Computed values

With r²SCAN+rVV10, we obtain for CsAgHfSe3 (Cmcm) a volume of the unit cell (Z = 4) of 658.3 Å³. Calculations on Rb₂MnSnS₄ (I4̄, #82) with r²SCAN+rVV10 yield a unit-cell volume (16 atoms) of 454.7 Å³. With PBE+D3(BJ), we obtain for TiSnS₃Se (P3m1, #156) a unit-cell volume (Z = 1) of 127.1 Å³ and a volume per atom of 21.18 Å³. With MACE-MPA-0 (machine-learned potential), we obtain for YNiCu (Pmma, #51) a volume of the conventional unit cell (Z = 2) of 108.4 Å³. Calculations on A15 Mo3Si (Pm-3n) with MACE-MPA-0 (machine-learned potential) yield a unit-cell volume of 119.5 Å³, a number of formula units Z of 2 and a volume per atom of 14.94 Å³. Calculations on rock-salt RbI (Fm-3m) with GGA-PBEsol yield a unit cell volume (8 atoms) of 388.9 Å³ and a volume per atom of 48.61 Å³. With r2SCAN meta-GGA, we obtain for ErPtAs (P63/mmc) a unit-cell volume (12 atoms) of 235.4 Å³. With HSE06 hybrid DFT, we obtain for CoZnSb (F4̄3m, #216) a cell volume V (Z = 4) of 198.6 Å³. Calculations on TiCrP (P6̄2m, #189) with GGA-PBE yield a unit-cell volume (Z = 3) of 115.4 Å³. With GGA-PBEsol, we obtain for W3Zn2CdIn6 (Fmmm) a unit cell volume (Z = 4) of 867.1 Å³. With PET-MAD-S 1.6 (machine-learned potential), we obtain for SnGe2Se3 (P-3m1) a conventional cell volume (6 atoms) of 144.2 Å³. With PET-OMAD-S (machine-learned potential), we obtain for Na₂MgSnTe₄ (P2/m, #10) a conventional cell volume of 231.5 Å³ and a number of atoms in the cell of 8. Calculations on Hf3Zr3PtSb2 (P-62m) with GGA-PBEsol yield a unit cell volume of 189.0 Å³ and a number of formula units Z of 1. Calculations on YSc₃GaN₅ (R3m, #160) with MACE-MPA-0+D3(BJ) (machine-learned potential) yield a cell volume (hexagonal axes) of 343.4 Å³ and a number of atoms in the cell of 30. Calculations on Nb2WMo (Fm-3m) with SevenNet-0 (machine-learned potential) yield a unit-cell volume of 272.3 Å³ and a number of atoms in the cell of 16. Calculations on BaPbSO₆ (P312, #149) with r2SCAN meta-GGA yield a unit cell volume of 132.0 Å³, a number of atoms in the cell of 9 and a volume per atom of 14.67 Å³. Calculations on Al7InGa2As4Sb6 (Pm) with PET-MAD-S 1.6 (machine-learned potential) yield a volume of the unit cell of 544.3 Å³ and a number of formula units Z of 1. Calculations on Zn₂Hg₄STe₅ (P3m1, #156) with GGA-PBEsol yield a conventional cell volume (12 atoms) of 367.6 Å³. Calculations on Cs₃In₂I₅ (C2/m, #12) with GGA-PBEsol yield a unit cell volume (20 atoms) of 968.1 Å³. Calculations on ZnNS₃ (C2/m, #12) with PBE+D3(BJ) yield a unit cell volume of 334.7 Å³, a number of formula units Z of 4 and a volume per atom of 16.73 Å³. Calculations on GeTiO3 (P4mm) with GGA-PBEsol yield a cell volume (5 atoms) of 61.53 Å³ and a volume per atom of 12.31 Å³. With r²SCAN+rVV10, we obtain for Rb3Ag3Sb2 (R-3m) a volume of the unit cell (hexagonal axes, 24 atoms) of 787.2 Å³. With HSE06 hybrid DFT, we obtain for BaAg2O2 (I41/amd) a unit cell volume (20 atoms) of 377.0 Å³. With r2SCAN meta-GGA, we obtain for blue vitriol (CuSO₄·5H₂O) a volume of the conventional unit cell (42 atoms) of 357.0 Å³.